We ran DD-r2SCANH on scheelite-type SrMoO4 (space group I4_1/a) and found that its calculated energy gap is 6.4 eV.
When rhombohedral RbNdSe2(0001) on monoclinic PbTi3O7(001) is calculated with r2SCAN+rVV10, the ideal work of separation (W_sep) is 0.31 J/m^2, the shortest film–substrate distance is 2.97 Å and the interface dipole is -2.34 eV.
When CrAu6Al2 (space group Fmmm) is calculated with DFT (r2SCAN), the magnitude of CQ(Al) is 1.87 MHz and the highest NQR transition frequency for Al is 0.504 MHz.
We ran DFT (r2SCAN) on ZrPtCoZn (space group I-4m2) (remark: without LO-TO splitting) and found that its highest Γ-point phonon frequency is 215 cm⁻¹.
When Li2ZnGeO4 (space group Pc) is calculated with DFT (r2SCAN), the highest linear electro-optical (Pockels) coefficient is 1.48 pm/V, the max. electro-optic FOM (n³r) is 8.20 pm/V and the largest electro-optic n³r normalised to the permittivity along the field is 1.17 pm/V.
We ran HSE06+SOC on electrons in the conduction band of Ti(CO3)2 (space group P2_1/c) and found that its thermoelectric power (TEP) at 600 K with doping of 1e+18 per cubic centimetre is -580 uV/K, its thermoelectric power (TEP) at 600 K with doping of 1e+19 per cubic centimetre is -383 uV/K, its thermoelectric power (TEP) at 600 K with doping of 1e+20 per cubic centimetre is -196 uV/K and its thermoelectric power (TEP) at 600 K with doping of 1e+21 per cubic centimetre is -69 uV/K.
We ran hybrid DFT (HSE06) on Al2SeO6 (space group P321) and found that its magnetization M is 0.0 Bohr magnetons per atom.
When BiRhI6 (space group C2) (uniaxially strained by -2.25% along [100]) is calculated with SevenNet-l3i5+D3(BJ) (machine-learned potential), the wavenumber of the lowest-lying optical phonon at the Brillouin zone centre (negative if imaginary) is 29.98 cm⁻¹.
When PbIn2PuO8 (space group Cmmm) is calculated with r2SCAN shifted to the HSE06 gap, the calculated absorption onset energy minus bandgap is 0.34 eV, the E_onset (direct absorption, α = 10/μm) is 3.24 eV, the α_direct at λ = 589 nm is 0.31 per μm and the ideal PCE at 0.5 μm absorber thickness (direct transitions only) is 14.3 %.
When TlNb3VCl11 (space group Pnma) is calculated with r2SCAN+U, the average net Bader charge per Tl atom is 0.81 e, the average net Bader charge per Nb atom is 1.62 e, the average net Bader charge per V atom is 1.44 e and the average net Bader charge per Cl atom is -0.65 e.
When Fm-3m ZrN(100) on P63/mmc Hf(10-10) is calculated with r2SCAN+rVV10, the ideal work of separation (W_sep) is 3.34 J/m^2, the shortest film–substrate distance is 2.22 Å and the CPD is -1.76 eV.
We ran DFT (r2SCAN) on Y2Zn2Te (space group P-6m2) and found that its average volume per atom is 24 Å^3/atom.